Bi2TeSe2 [R-3m, No. 166]
functional: HSE06
theoretical layer band gap: 1.68 eV